First-principles data

We ran r2SCAN on Ca₃Ni₈In₄ in No. 186 and found that its resistivity times mean free path along worst axis is 36.1 ×10⁻¹⁶ Ω m².
When Sc2Ga2Sn in P4/mbm is calculated with r2SCAN, the resistivity times mean free path along worst axis is 27.2 ×10⁻¹⁶ Ω m².
When Sc₆CuAl₅ in No. 65 is calculated with r2SCAN, the resistivity times mean free path along worst axis is 22.4 ×10⁻¹⁶ Ω m².
When Y₂Zn₂InAl in No. 8 is calculated with r2SCAN, the resistivity times mean free path along worst axis is 26.7 ×10⁻¹⁶ Ω m² and the spin polarisation of current is 10 %.